Within r2SCAN+SOC, tetragonal HfTiSi (P4/nmm) (uniaxial [110] strain of +2.4%) is found to have a mean atomic volume of 17.3 Å³/atom. Within r2SCAN+rVV10, monoclinic Sr3InO (C2/c) is found to have a product of resistivity and electron mean free path along the least favourable axis of 246 ×10⁻¹⁶ Ω m². the stannite-type Cu2HgSnTe4 (001) surface was studied in RPBE (remark: relaxed again to a volume 9% larger than its try's), where its N adsorption energy (RPBE) equals 2.61 eV. Within HSE06, Be at the In position (BeIn) in bixbyite In2O3 (Ia-3) (remark: the host may rearrange around Be_In(+1)) is found to have an ε(0/1+) − Ev of 0.85 eV and an Ec − ε(0/1+) of 1.75 eV.